Computed values

DFT-HSE06 run on SrCeNi₂P₂ (space group P3̄m1) finished: maximum absolute site-projected moment within Ce spheres = 0.44 Bohr magnetons, maximum absolute site-projected moment within Ni spheres = 0.22 Bohr magnetons
DFT-HSE06 run on CaMg30TiO32 (space group P4/mmm) finished: maximum absolute site-projected moment within Ti spheres = 1.31 Bohr magnetons
DFT-HSE06 run on Be2MnCl6 (space group C2/c) finished: maximum absolute site-projected moment within Mn spheres = 4.38 Bohr magnetons
DFT-HSE06 run on SrVSi₂O₆ (space group C2/c) finished: maximum absolute site-projected moment within V spheres = 2.27 Bohr magnetons
DFT-HSE06 run on MgFe2AsO4 (space group C2/c) finished: maximum absolute site-projected moment within Fe spheres = 3.37 Bohr magnetons
DFT-HSE06 run on BaVSi2O7 (space group Cmcm) finished: maximum absolute site-projected moment within V spheres = 0.71 Bohr magnetons, maximum absolute site-projected moment within O spheres = 0.10 Bohr magnetons
DFT-HSE06 run on Li₃FeIrO₅ (space group P1̄) finished: maximum absolute site-projected moment within Fe spheres = 3.96 Bohr magnetons, maximum absolute site-projected moment within O spheres = 0.17 Bohr magnetons
DFT-HSE06 run on SrTi4O8 (space group C2/m) finished: maximum absolute site-projected moment within Ti spheres = 0.67 Bohr magnetons
DFT-HSE06 run on Cs₂NaNiF₆ (space group C2/m) finished: maximum absolute site-projected moment within Ni spheres = 0.84 Bohr magnetons
DFT-HSE06 run on Cu₂CoCl₅ (space group Cm) finished: maximum absolute site-projected moment within Co spheres = 2.62 Bohr magnetons, maximum absolute site-projected moment within Cu spheres = 0.35 Bohr magnetons, maximum absolute site-projected moment within Cl spheres = 0.12 Bohr magnetons
DFT-HSE06 run on Co₃(PO₄)₂·H₂O (space group P2₁/c) finished: maximum absolute site-projected moment within Co spheres = 2.64 Bohr magnetons
DFT-HSE06 run on PbFe₂(SeO₃)₄ (space group P1) finished: maximum absolute site-projected moment within Fe spheres = 4.05 Bohr magnetons
DFT-HSE06 run on NiMn2O8 (space group P-3) finished: maximum absolute site-projected moment within Ni spheres = 1.65 Bohr magnetons
DFT-HSE06 run on CsMgRuCl₆ (space group P312) finished: maximum absolute site-projected moment within Ru spheres = 0.76 Bohr magnetons
DFT-HSE06 run on CrPa(AsO₄)₂ (space group Cm) finished: maximum absolute site-projected moment within Cr spheres = 3.29 Bohr magnetons, maximum absolute site-projected moment within Pa spheres = 0.80 Bohr magnetons
DFT-HSE06 run on diaboleite (Pb₂Cu(OH)₄Cl₂) finished: maximum absolute site-projected moment within Cu spheres = 0.76 Bohr magnetons
DFT-HSE06 run on Cu₅Sc₅O₁₃ (space group P1) finished: maximum absolute site-projected moment within Cu spheres = 0.69 Bohr magnetons, maximum absolute site-projected moment within O spheres = 0.14 Bohr magnetons
DFT-HSE06 run on NiCoPuO₆ (space group P3̄1c) finished: maximum absolute site-projected moment within Ni spheres = 1.70 Bohr magnetons, maximum absolute site-projected moment within Pu spheres = 1.44 Bohr magnetons
DFT-HSE06 run on TlBiMn₂O₆ (space group R3) finished: maximum absolute site-projected moment within Mn spheres = 4.01 Bohr magnetons
DFT-HSE06 run on Cs2GaVBr6 (space group Fm-3m) finished: maximum absolute site-projected moment within V spheres = 1.88 Bohr magnetons
DFT-HSE06 run on tetravanadium heptoxide (space group P1̄) finished: maximum absolute site-projected moment within V spheres = 1.46 Bohr magnetons
DFT-HSE06 run on RbSrMnCl₅ (space group C2/c) finished: maximum absolute site-projected moment within Mn spheres = 4.36 Bohr magnetons
DFT-HSE06 run on Mg6ZnMnO8 (space group P4/mmm) finished: maximum absolute site-projected moment within Mn spheres = 4.15 Bohr magnetons
DFT-HSE06 run on CuAl2(P2O7)2 (space group P21/c) finished: maximum absolute site-projected moment within Cu spheres = 0.76 Bohr magnetons